{"compound": "orthorhombic CuSZr₃", "space_group": "Cmcm", "method": "r2SCAN meta-GGA", "S NQCC (absolute value) [MHz]": 1.50, "highest NQR transition frequency for S [MHz]": 0.778}
{"compound": "CoNi", "space_group": "R-3m", "system": "(10-11) surface, 8.5 Å film", "method": "N12", "net spin moment [Bohr magnetons per atom]": 1.11}
{"compound": "monoclinic CrGaPt", "space_group": "Cm", "method": "r2SCAN meta-GGA", "chromium 3d density of states at the Fermi energy per eV per chromium atom": 0.40, "platinum 5d density of states at the Fermi energy per eV per platinum atom": 0.17, "gallium 4s density of states at the Fermi energy per eV per gallium atom": 0.056, "gallium 4p density of states at the Fermi energy per eV per gallium atom": 0.22}
{"compound": "rhombohedral AuCa₂Pd₃", "space_group": "R3̄m", "system": "neutral interstitial carbon atom (Cᵢ), 24-atom cell, from the pure elements", "method": "r²SCAN+rVV10+SOC", "remark": "doubtful: it includes the strain energy of another functional's geometry", "defect formation enthalpy ΔHf [eV]": 2.13}
{"compound": "Mn2AuBr8", "space_group": "C2/m", "method": "r²SCAN+U+rVV10", "average volume of manganese atoms by Bader partitioning [Å3]": 12.7, "average volume of gold atoms by Bader partitioning [Å3]": 24.1, "average volume of bromine atoms by Bader partitioning [Å3]": 34.3}
{"compound": "orthorhombic Ga₂LaMg₃", "space_group": "Immm", "method": "r2SCAN meta-GGA", "volume [Å3/atom]": 23.2}
{"compound": "rhombohedral Ca₄Sn₂Zn", "space_group": "R3̄m", "system": "(011̄2) surface, terminated by half a layer of Zn over 2 Ca", "method": "r2SCAN meta-GGA", "directionally averaged tensile surface stress [N/m]": 0.8}
{"compound": "hexagonal CrMoRh₆", "space_group": "P6̄m2", "system": "(0001) surface", "method": "r²SCAN+rVV10", "E_surf [J/m2]": 2.76}
{"compound": "rhombohedral Nb₂S₄Se₂Ti", "space_group": "R3m", "method": "r²SCAN+rVV10", "elastic stiffness constant C11 [GPa]": 166, "elastic stiffness constant C12 [GPa]": 59.8, "elastic stiffness constant C13 [GPa]": 8.6, "elastic stiffness constant C33 [GPa]": 46.0, "elastic stiffness constant C44 [GPa]": 7.9, "elastic stiffness constant C14 [GPa]": 1.0}
{"compound": "orthorhombic Ba₂Sb₂Zn", "space_group": "Ibam", "system": "oxygen replacing antimony (OSb)", "method": "HSE06 hybrid DFT", "remark": "further charges may be stable", "charge-state transition level (+1/−1) referenced to the VBM [eV]": 0.59, "charge-state transition level (+1/−1) under the CBM [eV]": 0.21}
{"compound": "rhombohedral O₆RuSr₃", "space_group": "R3̄", "method": "r2SCAN meta-GGA", "Young modulus [GPa]": 85}
{"compound": "monoclinic BrCrO₈S₂", "space_group": "C2/m", "method": "HSE06 hybrid DFT", "maximum absolute site-projected moment within Cr spheres [Bohr magnetons]": 2.40, "maximum absolute site-projected moment within Br spheres [Bohr magnetons]": 1.29, "maximum absolute site-projected moment within O spheres [Bohr magnetons]": 0.14}
{"compound": "Au(110) [Fm3̄m] deposited on FeSi₂(110) [Cmce]", "method": "r²SCAN+rVV10", "remark": "this method failed a lab check: work of separation", "separation work [J/m2]": 2.70}
{"compound": "tetragonal Ba₃GeS₄", "space_group": "P4/mmm", "method": "DFT (PBEsol)", "theoretical VBM–CBM gap [eV]": 1.34}
{"compound": "tetragonal BaPt₄Si₄", "space_group": "I4/m", "system": "(100) surface, terminated by half a layer of Ba over 2 Si", "method": "r2SCAN meta-GGA", "E_surf [J/m2]": 1.05}
{"compound": "B4PAs2Sb", "space_group": "R3m", "system": "+0.5% biaxial strain in the (11-20) plane", "method": "SevenNet-l3i5 (machine-learned potential)", "volume [Å3/atom]": 14.4}
{"compound": "CuPd(110)/SrHfO₃(001)", "method": "r²SCAN+rVV10 with HSE06 band edges", "ΦBn [eV]": 2.53}
{"compound": "rhombohedral Bi₂Se₂Te", "space_group": "R3m", "system": "at 300 K", "method": "r²SCAN+rVV10", "median phonon group velocity (heat-carrying modes, minimum-κ direction) [km s⁻¹]": 0.92, "median lifetime of phonons carrying heat along the worst-conducting direction [ps]": 89}
{"compound": "NaCl-type GdS", "method": "r2SCAN meta-GGA", "mean imaginary part of the interband dielectric function from 800 to 2500 nm": 19}
{"compound": "Sc2V3Cu", "space_group": "R-3m", "method": "PBEsol+DMFT", "long-time d-shell moment in the paramagnet (maximum over sites) [Bohr magnetons]": 0.450, "largest instantaneous d-shell magnetic moment [Bohr magnetons]": 2.017, "quasiparticle mass enhancement": 1.317}
{"compound": "monoclinic Pt₃Rh₄Zn", "space_group": "C2/m", "method": "r2SCAN meta-GGA", "main component Vzz of the EFG tensor at Zn [×10²¹ V/m²]": 0.50, "quadrupole asymmetry parameter for zinc": 0.31, "Zn NQCC (absolute value) [MHz]": 1.47, "highest NQR transition frequency for Zn [MHz]": 0.432}
{"compound": "monoclinic S₂Se₂SnTi", "space_group": "Cm", "system": "phosphorus replacing sulfur (PS) (site 3 of 3), 1 in 12", "method": "r²SCAN+SOC", "remark": "doubtful: it includes the strain energy of another functional's geometry", "substitution energy [eV]": 1.72}
{"compound": "monoclinic C₈H₇Co₂O₆P", "space_group": "Cc", "method": "r²SCAN+rVV10", "net spin moment [Bohr magnetons per atom]": 0.00}
{"compound": "orthorhombic Ga₃PtZr₂", "space_group": "Fmmm", "method": "r2SCAN meta-GGA", "total spin mag. moment incl. SO coupling [μB per formula unit]": 0.15}
{"compound": "amorphous Ge₃₇Si₂₄S₃₉", "method": "r²SCAN with HSE06's shift", "remark": "a learned potential made the glass; this method failed a lab check: Tauc gap, between like materials", "theoretical E_Tauc [eV]": 1.036}
{"compound": "SnTe2", "space_group": "I-42d", "method": "r²SCAN+rVV10", "centroid of the occupied Te 5p PDOS (E_VBM = 0) [eV]": -2.22}
{"compound": "rhombohedral MnNa₃Rh₃S₈", "space_group": "R3̄m", "method": "r2SCAN meta-GGA", "DOS effective mass md* of the conduction band [m_e]": 0.97, "effective density of states in the conduction band at 300 K [cm⁻³]": 2.4e+19, "energy offset of the next same-spin conduction band [eV]": 0.29, "effective mass of holes [m_e]": 2.2, "m*_DOS,h [m_e]": 4.0, "effective DOS Nv (T = 300 K) [cm⁻³]": 2e+20}
{"compound": "cubic ordered GaSb₀.₂₅As₀.₇₅", "space_group": "P4̄3m", "method": "r²SCAN+rVV10", "F_vib including zero-point energy at 50 K [meV per atom]": 31, "F_vib including zero-point energy at 100 K [meV per atom]": 27, "F_vib including zero-point energy at 200 K [meV per atom]": 8, "F_vib including zero-point energy at 298 K [meV per atom]": -22, "F_vib including zero-point energy at 600 K [meV per atom]": -156, "F_vib including zero-point energy at 1000 K [meV per atom]": -394}
{"compound": "rhombohedral CoMnS₂", "space_group": "R3m", "method": "r2SCAN meta-GGA", "net spin moment [Bohr magnetons per atom]": 0.00}
{"compound": "hexagonal DyGe₆Mn₆", "space_group": "P6/mmm", "method": "r2SCAN meta-GGA", "interband ε2 at 3 eV": 18, "interband ε2 at 5 eV": 13}
{"compound": "orthorhombic F₂OPt", "space_group": "Pca2₁", "system": "oxygen-on-fluorine antisite defect (OF), site 4a at 0.16 0.73 0.17", "method": "r²SCAN+rVV10 with HSE06 band edges", "remark": "further charges may be stable", "full width at half maximum of the emission band at 300 K for hole capture at charge -1 [eV]": 0.25}
{"compound": "double perovskite InO₆OsSr₂", "system": "(001) surface, terminated by O over 2 Sr, from the bulk band edges", "method": "r2SCAN meta-GGA", "surface electron affinity χ [eV]": 1.57}